DFT results

terbium trialuminide [R-3m, rhombohedral] | r²SCAN | volume: 19 Å3/atom
La7YAl8O24 (211) [Pm-3m, cubic] | r²SCAN | surface energy per unit area: 2.1 J/m²
CaNiGe2O6 [P21/c] | r2SCAN+U shifted to the HSE06 gap | refractive index along c* at a wavelength of 589 nm: 1.86 | n (E ∥ b, λ = 589 nm): 1.86 | refractive index along the a axis at 589 nm: 1.89
GeSiC [P3m1, trigonal], under uniaxial strain of -1% in the [0001] direction | GGA-PBEsol | density of electronic states g(E) within roughly 0.2 eV on either side of the Fermi level: 0.200 states/eV per atom | strain energy Es: 0.963 meV per atom | σ (uniaxial, tension positive): -2.221 GPa
Ba2GaSbO6 [Fm-3m] | r2SCAN+D3(BJ) | enthalpy of formation: -2.5 eV per atom
CaNiRhAs2 [P4/nmm, tetragonal] | r²SCAN | electric field gradient (EFG) Vzz at calcium nuclei: -0.13 ×10²¹ V/m² | EFG asymmetry parameter η at the Ca site: 0.00 | magnitude of the Ca quadrupole coupling constant: 0.125 MHz | position of the highest-frequency peak in the calcium NQR spectrum: 0.027 MHz | electric field gradient (EFG) Vzz at nickel nuclei: -0.64 ×10²¹ V/m² | EFG asymmetry parameter η at the Ni site: 0.00
Y5Mo2C7 [Cmmm, orthorhombic] | r²SCAN | enthalpy of formation: -0.5 eV per atom
barium magnesium niobate [P-3m1, trigonal], neutral missing oxygen atom, in the oxygen-rich limit, 3e position at fractional coordinates 0.5, 0, 0 | r²SCAN | E_form: 6.5 eV
NbMnP2 [Pnma, orthorhombic] | r2SCAN+SOC | Nb orbital moment for magnetization along the b axis: -0.005 μ_B
zinc tungstate [P2/c, monoclinic], electron trapped by its own lattice distortion | r²SCAN | trapping energy E_trap: 0.10 eV | level position below the CBM: 0.68 eV | lattice distortion energy: 0.58 eV | activation energy for hopping: 0.04 eV
InRh2Te3 [P-3m1, trigonal] | r²SCAN | unscreened free-carrier plasma energy ħω_p: 3.01 eV | minimum Drude plasma frequency over polarization directions: 2.35 eV | energy of the lowest plasmon mode: 17.37 eV | percentage of solar radiation absorbed by an opaque slab: 44 % | daylight transmission at 10 nm thickness: 24 % | hyperbolic spectral bandwidth Δ(ħω): 0.00 eV
CsK2CoO2 [I4/mmm, tetragonal] | r²SCAN | conduction-band effective mass parallel to the ab plane: 0.46 m_0